{"compound": "MoAl4", "space_group": "Cm", "method": "r2SCAN meta-GGA", "mean E_vac for a set of vacancies [eV]": 1.77}
{"compound": "LaMg8Al4", "space_group": "I4/mmm", "method": "r2SCAN meta-GGA", "mean E_vac for a set of vacancies [eV]": 0.86}